formula  symmetry  case  method  electronic specific heat coefficient C$_{el}$/T [mJ/(mol K²)]
Cu$_{3}$BaO$_{4}$  #65  +2.25% uniaxial strain along [001]  PBEsol+DMFT  24.520
Hf2V  P4/nmm  -  PBEsol+DMFT  9.714
InSn$_{2}$Ni$_{3}$  #63  -  PBEsol+DMFT  8.382
Al$_{5}$Fe$_{3}$  #65  -  PBEsol+DMFT  24.248
NiY$_{6}$SiGe  #174  -  PBEsol+DMFT  27.450
(110)-oriented In$_{5}$TiSc$_{4}$ surface  #123  4.4 Å film  PBEsol+DMFT  47.27
Ni$_{7}$Nb  #225  -  PBEsol+DMFT  42.672
CoFeTiSi  #216  +1.5% biaxial strain in the (001) plane  PBEsol+DMFT  22.340
VTiZrS$_{6}$  #8  -  PBEsol+DMFT  36.000
FeNiP  P-62m  -  PBEsol+DMFT  33.78
Ti2W2C3  R-3m  -  PBEsol+DMFT  9.114
(110)-oriented Al$_{2}$CoTa surface  #123  6.0 Å film  PBEsol+DMFT  16.180
FeNb$_{2}$Ta$_{3}$  #65  -  PBEsol+DMFT  15.972
NiIrWSi$_{3}$  #25  -  PBEsol+DMFT  10.500
Tb6FeBi2  P-62m  -  PBEsol+DMFT  26.415
Au$_{4}$NbMg$_{3}$  #123  -  PBEsol+DMFT  8.480